Computed values

CaPd2In2 [#11] | r2SCAN meta-GGA (remark: metallic, and in good metals electrons carry most of the heat) | K/μ: 2.85 | longitudinal sound velocity: 3.91 km s⁻¹ | speed of sound (transverse waves): 1.91 km s⁻¹ | mean sound velocity vm: 2.15 km s⁻¹ | Debye temperature: 229 K | minimum phonon thermal conductivity: 0.55 W m-1 K-1
GeF3 [#148] | r2SCAN meta-GGA | K/μ: 1.26 | longitudinal sound velocity: 3.27 km s⁻¹ | speed of sound (transverse waves): 2.03 km s⁻¹ | mean sound velocity vm: 2.24 km s⁻¹ | Debye temperature: 279 K | minimum phonon thermal conductivity: 0.72 W m-1 K-1
CsHS2O7 [#2] | r2SCAN meta-GGA | K/μ: 2.01 | longitudinal sound velocity: 2.60 km s⁻¹ | speed of sound (transverse waves): 1.42 km s⁻¹ | mean sound velocity vm: 1.59 km s⁻¹ | Debye temperature: 187 K | minimum phonon thermal conductivity: 0.48 W m-1 K-1
SrLaPt [Pmmn] | r²SCAN+rVV10 (remark: metallic, and in good metals electrons carry most of the heat) | K/μ: 1.81 | longitudinal sound velocity: 2.64 km s⁻¹ | speed of sound (transverse waves): 1.49 km s⁻¹ | mean sound velocity vm: 1.66 km s⁻¹ | Debye temperature: 149 K | minimum phonon thermal conductivity: 0.28 W m-1 K-1
BaCo(SeO3)2 [#15] | r²SCAN+U | K/μ: 2.16 | longitudinal sound velocity: 3.96 km s⁻¹ | speed of sound (transverse waves): 2.12 km s⁻¹ | mean sound velocity vm: 2.37 km s⁻¹ | Debye temperature: 276 K | minimum phonon thermal conductivity: 0.70 W m-1 K-1
TiWMn [#107] | r2SCAN meta-GGA (remark: metallic, and in good metals electrons carry most of the heat) | K/μ: 1.95 | longitudinal sound velocity: 5.87 km s⁻¹ | speed of sound (transverse waves): 3.24 km s⁻¹ | mean sound velocity vm: 3.61 km s⁻¹ | Debye temperature: 446 K | minimum phonon thermal conductivity: 1.2 W m-1 K-1
Ca2In3Sn4 [#12] | r2SCAN meta-GGA (remark: metallic, and in good metals electrons carry most of the heat) | K/μ: 2.17 | longitudinal sound velocity: 3.27 km s⁻¹ | speed of sound (transverse waves): 1.74 km s⁻¹ | mean sound velocity vm: 1.95 km s⁻¹ | Debye temperature: 193 K | minimum phonon thermal conductivity: 0.42 W m-1 K-1
Sr3Pd2Ga9 [#71] | r2SCAN meta-GGA (remark: metallic, and in good metals electrons carry most of the heat) | K/μ: 1.38 | longitudinal sound velocity: 4.12 km s⁻¹ | speed of sound (transverse waves): 2.50 km s⁻¹ | mean sound velocity vm: 2.77 km s⁻¹ | Debye temperature: 303 K | minimum phonon thermal conductivity: 0.69 W m-1 K-1
CaLa2Ta2N6 [#139] | r2SCAN meta-GGA | K/μ: 1.92 | longitudinal sound velocity: 5.64 km s⁻¹ | speed of sound (transverse waves): 3.13 km s⁻¹ | mean sound velocity vm: 3.48 km s⁻¹ | Debye temperature: 423 K | minimum phonon thermal conductivity: 1.1 W m-1 K-1
Ba3Fe2IrO9 [P-3m1] | r²SCAN+U | K/μ: 2.05 | longitudinal sound velocity: 5.68 km s⁻¹ | speed of sound (transverse waves): 3.09 km s⁻¹ | mean sound velocity vm: 3.44 km s⁻¹ | Debye temperature: 434 K | minimum phonon thermal conductivity: 1.2 W m-1 K-1
GaSiAsSe [#156] | r²SCAN+rVV10 | K/μ: 1.57 | longitudinal sound velocity: 3.77 km s⁻¹ | speed of sound (transverse waves): 2.21 km s⁻¹ | mean sound velocity vm: 2.45 km s⁻¹ | Debye temperature: 254 K | minimum phonon thermal conductivity: 0.55 W m-1 K-1
LaRh3In2 [#191] | r2SCAN meta-GGA (remark: metallic, and in good metals electrons carry most of the heat) | K/μ: 2.28 | longitudinal sound velocity: 4.65 km s⁻¹ | speed of sound (transverse waves): 2.45 km s⁻¹ | mean sound velocity vm: 2.74 km s⁻¹ | Debye temperature: 297 K | minimum phonon thermal conductivity: 0.70 W m-1 K-1
Ca2Ni12Si7 [#174] | r2SCAN meta-GGA (remark: metallic, and in good metals electrons carry most of the heat) | K/μ: 3.43 | longitudinal sound velocity: 6.06 km s⁻¹ | speed of sound (transverse waves): 2.77 km s⁻¹ | mean sound velocity vm: 3.13 km s⁻¹ | Debye temperature: 400 K | minimum phonon thermal conductivity: 1.2 W m-1 K-1
HfZr2N4 [#63] | r2SCAN meta-GGA | K/μ: 2.01 | longitudinal sound velocity: 6.98 km s⁻¹ | speed of sound (transverse waves): 3.82 km s⁻¹ | mean sound velocity vm: 4.26 km s⁻¹ | Debye temperature: 552 K | minimum phonon thermal conductivity: 1.5 W m-1 K-1
CaNi2Ga5 [Immm] | r2SCAN meta-GGA (remark: metallic, and in good metals electrons carry most of the heat) | K/μ: 1.78 | longitudinal sound velocity: 4.88 km s⁻¹ | speed of sound (transverse waves): 2.77 km s⁻¹ | mean sound velocity vm: 3.08 km s⁻¹ | Debye temperature: 361 K | minimum phonon thermal conductivity: 0.90 W m-1 K-1
MoCrRh2 [I4/mmm] | r2SCAN meta-GGA (remark: metallic, and in good metals electrons carry most of the heat) | K/μ: 1.87 | longitudinal sound velocity: 6.09 km s⁻¹ | speed of sound (transverse waves): 3.40 km s⁻¹ | mean sound velocity vm: 3.79 km s⁻¹ | Debye temperature: 468 K | minimum phonon thermal conductivity: 1.2 W m-1 K-1
CeIr2Si [#141] | r2SCAN meta-GGA (remark: metallic, and in good metals electrons carry most of the heat) | K/μ: 2.49 | longitudinal sound velocity: 4.58 km s⁻¹ | speed of sound (transverse waves): 2.34 km s⁻¹ | mean sound velocity vm: 2.62 km s⁻¹ | Debye temperature: 296 K | minimum phonon thermal conductivity: 0.74 W m-1 K-1
Mg2ZnGa3 [Cm] | r2SCAN meta-GGA (remark: metallic, and in good metals electrons carry most of the heat) | K/μ: 2.16 | longitudinal sound velocity: 4.52 km s⁻¹ | speed of sound (transverse waves): 2.42 km s⁻¹ | mean sound velocity vm: 2.70 km s⁻¹ | Debye temperature: 306 K | minimum phonon thermal conductivity: 0.75 W m-1 K-1
h-GaTe | r²SCAN+rVV10 | K/μ: 1.54 | longitudinal sound velocity: 3.01 km s⁻¹ | speed of sound (transverse waves): 1.78 km s⁻¹ | mean sound velocity vm: 1.97 km s⁻¹ | Debye temperature: 188 K | minimum phonon thermal conductivity: 0.37 W m-1 K-1 [expt.: GaTe (monoclinic, C2/m): Debye temperature 158 K]
Y8NiGa2 [C2/m] | r2SCAN meta-GGA (remark: metallic, and in good metals electrons carry most of the heat) | K/μ: 2.27 | longitudinal sound velocity: 4.01 km s⁻¹ | speed of sound (transverse waves): 2.12 km s⁻¹ | mean sound velocity vm: 2.36 km s⁻¹ | Debye temperature: 236 K | minimum phonon thermal conductivity: 0.52 W m-1 K-1
Sr2Ni3CuGe2 [#156] | r2SCAN meta-GGA (remark: metallic, and in good metals electrons carry most of the heat) | K/μ: 2.14 | longitudinal sound velocity: 4.55 km s⁻¹ | speed of sound (transverse waves): 2.44 km s⁻¹ | mean sound velocity vm: 2.72 km s⁻¹ | Debye temperature: 302 K | minimum phonon thermal conductivity: 0.73 W m-1 K-1
MnNbPdSe4 [Cm] | r2SCAN meta-GGA (remark: metallic, and in good metals electrons carry most of the heat) | K/μ: 1.72 | longitudinal sound velocity: 3.61 km s⁻¹ | speed of sound (transverse waves): 2.07 km s⁻¹ | mean sound velocity vm: 2.30 km s⁻¹ | Debye temperature: 248 K | minimum phonon thermal conductivity: 0.57 W m-1 K-1
Cs2KRhF6 [#225] | r2SCAN meta-GGA | K/μ: 2.08 | longitudinal sound velocity: 3.79 km s⁻¹ | speed of sound (transverse waves): 2.05 km s⁻¹ | mean sound velocity vm: 2.29 km s⁻¹ | Debye temperature: 257 K | minimum phonon thermal conductivity: 0.63 W m-1 K-1
EuDy2S4 [#62] | r2SCAN meta-GGA | K/μ: 1.75 | longitudinal sound velocity: 4.22 km s⁻¹ | speed of sound (transverse waves): 2.40 km s⁻¹ | mean sound velocity vm: 2.67 km s⁻¹ | Debye temperature: 276 K | minimum phonon thermal conductivity: 0.60 W m-1 K-1
Sc8MgZr2 [#12] | r2SCAN meta-GGA (remark: metallic, and in good metals electrons carry most of the heat) | K/μ: 2.04 | longitudinal sound velocity: 5.21 km s⁻¹ | speed of sound (transverse waves): 2.83 km s⁻¹ | mean sound velocity vm: 3.16 km s⁻¹ | Debye temperature: 324 K | minimum phonon thermal conductivity: 0.72 W m-1 K-1
Cs4P2Se9 [#15] | r²SCAN+rVV10 | K/μ: 2.16 | longitudinal sound velocity: 2.39 km s⁻¹ | speed of sound (transverse waves): 1.28 km s⁻¹ | mean sound velocity vm: 1.43 km s⁻¹ | Debye temperature: 130 K | minimum phonon thermal conductivity: 0.26 W m-1 K-1
TbMnB4 [#55] | r2SCAN meta-GGA (remark: metallic, and in good metals electrons carry most of the heat) | K/μ: 0.99 | longitudinal sound velocity: 7.85 km s⁻¹ | speed of sound (transverse waves): 5.15 km s⁻¹ | mean sound velocity vm: 5.64 km s⁻¹ | Debye temperature: 785 K | minimum phonon thermal conductivity: 2.2 W m-1 K-1
Lu2MoO6 [#15] | r2SCAN meta-GGA | K/μ: 2.39 | longitudinal sound velocity: 5.12 km s⁻¹ | speed of sound (transverse waves): 2.65 km s⁻¹ | mean sound velocity vm: 2.97 km s⁻¹ | Debye temperature: 384 K | minimum phonon thermal conductivity: 1.1 W m-1 K-1
Ba2CaAg3Sb4 [#115] | r²SCAN+rVV10 (remark: metallic, and in good metals electrons carry most of the heat) | K/μ: 2.21 | longitudinal sound velocity: 3.56 km s⁻¹ | speed of sound (transverse waves): 1.89 km s⁻¹ | mean sound velocity vm: 2.11 km s⁻¹ | Debye temperature: 205 K | minimum phonon thermal conductivity: 0.44 W m-1 K-1
ZrCrCo [Amm2] | r2SCAN meta-GGA (remark: metallic, and in good metals electrons carry most of the heat) | K/μ: 2.31 | longitudinal sound velocity: 4.86 km s⁻¹ | speed of sound (transverse waves): 2.55 km s⁻¹ | mean sound velocity vm: 2.85 km s⁻¹ | Debye temperature: 342 K | minimum phonon thermal conductivity: 0.90 W m-1 K-1
FeTi4(PO4)6 [P-1] | r²SCAN+U | K/μ: 2.17 | longitudinal sound velocity: 7.82 km s⁻¹ | speed of sound (transverse waves): 4.18 km s⁻¹ | mean sound velocity vm: 4.67 km s⁻¹ | Debye temperature: 597 K | minimum phonon thermal conductivity: 1.7 W m-1 K-1
Ta3Ni20B6 [#225] | r2SCAN meta-GGA (remark: metallic, and in good metals electrons carry most of the heat) | K/μ: 2.50 | longitudinal sound velocity: 6.29 km s⁻¹ | speed of sound (transverse waves): 3.21 km s⁻¹ | mean sound velocity vm: 3.60 km s⁻¹ | Debye temperature: 498 K | minimum phonon thermal conductivity: 1.5 W m-1 K-1